Simulation summary

Q: What does r2SCAN give for triclinic AcAgK2F8 [P-1]?
A: The calculated band-gap energy is 1.55 eV.